Computed values

## Ag3NiBr8 (space group C2/m)
HSE results
largest unsigned sphere-projected magnetic moment among nickel sites: 1.65 μ_B
largest unsigned sphere-projected magnetic moment among silver sites: 0.31 μ_B
largest unsigned sphere-projected magnetic moment among bromine sites: 0.27 μ_B